With GGA-PBEsol, we obtain for Al2SSeTe in Cm a bulk modulus B of 29 GPa.
Calculations on Pb(Bi) in triclinic bismuth orthoniobate (site 2i at 0.27 0.12 0.63) with r2SCAN with HSE06 band edges yield a PL FWHM (300 K, electron capture, initial charge 0) of 0.54 eV.
With r2SCAN+rVV10, we obtain for Br4HRu in C2/c an average Bader volume of Ru of 14.8 Å3, an average Bader volume of H of 3.9 Å3 and an average Bader volume of Br of 32.1 Å3.
With r2SCAN+U, we obtain for Ba2YFeO6 (barium yttrium iron oxide) in Fm-3m a modulus of rigidity of 84.4 GPa, a Young's modulus of elasticity of 211 GPa, a Poisson's ratio (μ) of 0.25, a density of 6.21 g/cc, a bulk modulus under hydrostatic loading of 142 GPa and an elastic anisotropy index Aᵁ of 0.05.
Calculations on Ag(Zn) in AgAsO4Zn in I-4 with r2SCAN with HSE06 band edges (remark: further charges may be stable) yield a N_unpaired (q = 0) of 1 and a N_unpaired (q = -1) of 0.00.
Calculations on Ge3MgPRh6 in P-6m2 with the RPA on formation and cohesion (on r2SCAN's orbitals) yield an E_coh (RPA) of 5.16 eV atom⁻¹ and a compound formation energy from RPA total energies of -0.60 eV atom⁻¹.
Calculations on Ga4HgSb4Te in R3m with Boltzmann equation in r2SCAN yield a Wigner coherence term as a fraction of the total lattice thermal conductivity at room temperature (r2SCAN, Boltzmann transport) of 2.81 %, a ratio of maximum to minimum directional lattice thermal conductivity at room temperature from the Boltzmann transport equation with the r2SCAN functional of 3.99, a lattice thermal conductivity along the least conductive direction at room temperature (BTE, r2SCAN) of 1.14 W m⁻¹ K⁻¹, an average relative linewidth ⟨Γ/ω⟩ at room temperature from the r2SCAN phonon Boltzmann equation of 2.20 % and a lattice thermal conductivity (κ_xx + κ_yy + κ_zz)/3 at room temperature (r2SCAN, BTE) of 3.42 W m⁻¹ K⁻¹.
Calculations on CaRhSi2 in Cmcm with r²SCAN yield a Rh 4d PDOS per atom integrated over occupied states of 8.5, an occupied Rh 4d band center relative to the Fermi level of -3.26 eV, a Si 3p PDOS per atom integrated over occupied states of 3.0 and an occupied Si 3p band center relative to the Fermi level of -3.46 eV.
Calculations on glassy tin zinc gallium oxide (Sn0.41Zn0.39Ga0.2O1.51) with r2SCAN+rVV10 (remark: a learned potential made the glass; this method failed its lab check; its conductivities tend to be low) yield a κ_AF(100 K) of 0.451 W m⁻¹ K⁻¹, a κ_AF(150 K) of 0.595 W m⁻¹ K⁻¹, a κ_AF(200 K) of 0.693 W m⁻¹ K⁻¹, a κ_AF(250 K) of 0.762 W m⁻¹ K⁻¹, a κ_AF(400 K) of 0.868 W m⁻¹ K⁻¹ and a κ_AF(500 K) of 0.901 W m⁻¹ K⁻¹.
With r2SCAN with spin–orbit coupling, we obtain for CeOsP2 (cerium osmium phosphide) in R-3m a spin-splitting energy ΔE (VB) of 0.00 meV, a k-linear spin-splitting coefficient of the valence band of 0.00 eV Å, a conduction-band spin splitting Δ_c of 0.00 meV and a SOC-induced spin-splitting parameter α (conduction band) of 0.00 eV Å.
With r2SCAN+rVV10 shifted to the HSE06 gap, we obtain for Fr2NaBi in P63/mmc a calculated absorption onset relative to the band gap of 0.30 eV, a direct absorption onset at α = 10 μm⁻¹ of 1.63 eV, an α at 589 nm (direct transitions only) of 39 per μm and a maximum theoretical PV efficiency for a 0.5-micrometer-thick absorber (direct absorption only) of 3.7 %.
With r²SCAN, we obtain for GeO8Si2Sn in Pm (on the lattice of TiGeSi2O8) a calculated band gap of 3.70 eV.
With r²SCAN, we obtain for Ir2TiGe in I4/mmm a magnitude of e²qQ/h at the Ge site of 17.8 MHz and a highest nuclear quadrupole resonance frequency of germanium of 2.96 MHz.
With r2SCAN+rVV10, we obtain for the BaGeF6 (11-20) (R-3m)/SrCuAs (0001) (P6_3/mmc) interface an ideal work of separation (W_sep) of 1.12 J m-2, a shortest distance across the interface of 2.29 Å and an interface dipole potential of 0.903 eV.
With r²SCAN, we obtain for the Au-In-Sn compound Au8In2Sn in Immm a CIE 1976 lightness of 88, a color coordinate a* of -1, a b* (CIELAB color) of 5 and a CIELAB chroma of 5.
Calculations on Al2O7Rb2Sb2 in P-3m1 with HSE yield a calculated band gap of 4.64 eV.
With r2SCAN+rVV10, we obtain for Ag2ThCl6 (silver thorium chloride) in Pnnm a formation enthalpy of -1.69 eV atom⁻¹.
Calculations on MgIr4Ge6 in I-42m with r²SCAN yield a bulk modulus B of 166 GPa.
Calculations on Ba3O12Re2SrTi2 in Pn-3m with r2SCANh yield a calculated band gap of 0.71 eV.
Calculations on Cd4S3Se in I4/mmm with PET-MAD-S 1.6 (machine-learned potential) yield a lowest zone-centre optic mode frequency (negative when imaginary) of 53.80 1/cm.
Calculations on the lacunar spinel GeS8V4(100) surface (terminated by 2 S, with 2 S and 2 V beneath) with r²SCAN yield a change in distance of the outermost S atoms from the slab midplane on relaxation of 0.01 Å.
Calculations on the K-Au-In compound K3Au5In in Imma with r²SCAN yield an absorptive part of the interband relative permittivity at 3 eV of 7.1 and an absorptive part of the interband relative permittivity at 5 eV of 3.3.
Calculations on LaNbGa in P4/nmm with r²SCAN yield a N_5d(E_F) of La in states/(eV·La atom) of 0.52, a N_4f(E_F) of La in states/(eV·La atom) of 0.047, a N_4d(E_F) of Nb in states/(eV·Nb atom) of 0.67, a N_4s(E_F) of Ga in states/(eV·Ga atom) of 0.017 and a N_4p(E_F) of Ga in states/(eV·Ga atom) of 0.31.
Calculations on AsB2P in I-42d with r²SCAN yield an n-type DOS effective mass of 0.69 mₑ, a 300 K effective density of conduction-band states N_C of 1.4e+19 per cm³, an energy of the next conduction band above the lowest one of 0.47 eV, a hole effective mass of 0.34 mₑ, a DOS effective mass m*_DOS (holes) of 0.91 mₑ and an effective DOS N_v (T = 300 K) of 2.2e+19 per cm³.